{"compound": "F-43m AlAs(110) on P63/mmc WSe2(0001), fit 2", "method": "r2SCAN+rVV10", "work of separation [J/m²]": 0.244, "shortest distance across [Å]": 3.52, "interface dipole [eV]": 0.0199}
{"compound": "PbS(100)/KHoS2(10-14)", "method": "r2SCAN+rVV10", "work of separation [J/m²]": 0.892, "shortest distance across [Å]": 2.76, "interface dipole [eV]": 0.375}
{"compound": "Zr(0001)/V(110), lattice match 3", "method": "r2SCAN+rVV10", "work of separation [J/m²]": 4.17, "shortest distance across [Å]": 2.61, "contact potential [eV]": -0.642}
{"compound": "Pm-3n Nb3Te(110) on F-43m TiCoSb(110)", "method": "r2SCAN+rVV10", "remark": "this method failed a lab check: work of separation", "work of separation [J/m²]": 3.61}